At the N12 level, RhPtNiGa(110) surface [F-43m] (6.3 Å thick film) (remark: doubtful: it includes the strain energy of another functional's geometry) shows a surface energy of 1.78 J/m2.
At the r2SCAN+SOC level, the (101) surface of Ta3Al2 [P4/mbm] (10.8 Å film) (remark: doubtful: it includes the strain energy of another functional's geometry) shows a surface energy of 2.78 J/m2.